With HSE12, we obtain for HfTiAsSb (space group P3m1) (P3m1 order with 12% unlike pairs) (remark: doubtful: it includes the strain energy of another functional's geometry) an energy relative to the P63mc ordering of -50.75 meV per atom.